Computed values

Compound	Symmetry	Case	Functional	Result
Ti3NbCN3	P4/mmm	-	WC	mean density of states in a window of roughly ±0.2 eV centred on EF 0.394 states/eV per atom
Sc₄CS₃	I4/mmm	-	r2SCAN	mean density of states in a window of roughly ±0.2 eV centred on EF 0.361 states/eV per atom
MgTaZn	P4/nmm	-	r2SCAN	mean density of states in a window of roughly ±0.2 eV centred on EF 0.444 states/eV per atom; orientationally averaged unscreened plasma frequency 4.446 eV; ħω_p,ab 5.077 eV; c-axis unscreened plasma energy 2.785 eV; directionally averaged resistivity–mean free path product 15.93 10⁻¹⁶ Ω m²; resistivity–mean free path product in the basal plane 12.35 10⁻¹⁶ Ω m²
In₂Al(010) surface	Fddd	7.2 Å thick	PBEsol	mean density of states in a window of roughly ±0.2 eV centred on EF 0.520 states/eV per atom